DFT results

RbScSe2 (space group R-3m) / PET-OMAD-S (machine-learned potential) / unit cell volume (hexagonal axes): 319.7 Å³ / number of atoms in the cell: 12
Li3B2 (space group #166) / r²SCAN+rVV10 / unit cell volume (hexagonal axes): 199.7 Å³ / number of atoms in the cell: 15
LaFe4Si2 (space group R-3m) / r2SCAN meta-GGA / unit cell volume (hexagonal axes, 42 atoms): 673.3 Å³
Li2PbIn (space group #225) / PBEsol+D3(BJ) / unit cell volume: 298.5 Å³ / number of atoms in the cell: 16
Na2Be5As4 (space group #8) / DFT (PBE) / unit cell volume (Z = 2): 366.5 Å³
InN (indium nitride) (space group #216) / LAK / unit cell volume: 129.5 Å³ / number of formula units Z: 4
LaCuMgTe3 (space group #11) / r²SCAN+rVV10 / unit cell volume (12 atoms): 334.9 Å³
CoSn-type RhPb / r2SCAN meta-GGA / unit cell volume (Z = 3): 126.1 Å³ / volume per atom: 21.01 Å³
ErCoB4 (space group #55) / DFT (PBE) / unit cell volume (24 atoms): 223.4 Å³
NaGaGeSe3S (space group #1) / PET-OMAD-S (machine-learned potential) / unit cell volume (Z = 1): 185.8 Å³
MgAgGa4 (space group #216) / r2SCAN meta-GGA / unit cell volume (24 atoms): 442.3 Å³
CsCl-type ScPd / r²SCAN+rVV10 / unit cell volume: 35.34 Å³ / number of formula units Z: 1
Li7NbP4 (space group #215) / HSE06 hybrid DFT / unit cell volume (Z = 1): 202.6 Å³
Rb2CdF6 (space group #225) / vdW-DF-cx / unit cell volume: 653.4 Å³ / number of formula units Z: 4 / volume per atom: 18.15 Å³
Sc3CoRu2 (space group #65) / r2SCAN meta-GGA / unit cell volume (Z = 2): 193.1 Å³
Ru4Al5Ge (space group #65) / PET-OMat-S (machine-learned potential) / unit cell volume (20 atoms): 277.2 Å³
TiCr2B4 (space group #71) / r2SCAN meta-GGA / unit cell volume: 119.4 Å³ / number of formula units Z: 2
Zr10As11 (space group #187) / r2SCAN meta-GGA / unit cell volume (Z = 1): 442.3 Å³
CaYPd2Sn2 (space group #164) / SOGGA / unit cell volume: 129.8 Å³ / number of formula units Z: 1 / volume per atom: 21.63 Å³
ordered In0.25Al0.75As (space group #121) / DFT (PBEsol) / unit cell volume (16 atoms): 384.2 Å³
mullite-type Bi2Ga4O9 / BLYP / unit cell volume: 425.4 Å³ / number of atoms in the cell: 30
InSb3Te6 (space group R3m) / r²SCAN+rVV10 / unit cell volume (hexagonal axes, Z = 3): 973.2 Å³
CuAu-ordered InGaSb2 (space group P-4m2) / DFT (PBE) / unit cell volume: 132.8 Å³ / number of formula units Z: 1 / volume per atom: 33.21 Å³
Co4HfZrSi4 (space group Cmmm) / SevenNet-0 (machine-learned potential) / unit cell volume: 269.7 Å³ / number of atoms in the cell: 20
Zn2Si2S3Te3 (space group #12) / DFT (PBEsol) / unit cell volume: 433.0 Å³ / number of formula units Z: 2
Ba3P2O2Se6 (space group #164) / B3LYP / unit cell volume (Z = 1): 388.9 Å³
LaFeTe3 (space group #221) / r²SCAN+rVV10 / unit cell volume (5 atoms): 142.9 Å³
Mg5S2Se2Te (space group R3m) / HISS / unit cell volume (hexagonal axes): 779.0 Å³ / number of formula units Z: 3
Ag2CO3 (silver carbonate) (space group #11) / PET-OMAD-S (machine-learned potential) / unit cell volume: 146.9 Å³ / number of atoms in the cell: 12 / volume per atom: 12.24 Å³
ordered WS0.5Se1.5 (space group #164) / GFN1-xTB (tight binding) / unit cell volume: 220.5 Å³ / number of atoms in the cell: 12 / volume per atom: 18.37 Å³
C2HgN2Se2 (space group #14) / r²SCAN+D3(BJ) / unit cell volume: 297.5 Å³ / number of atoms in the cell: 14
TiCo2NiSi5 (space group #156) / MACE-MPA-0 (machine-learned potential) / unit cell volume: 122.8 Å³ / number of atoms in the cell: 9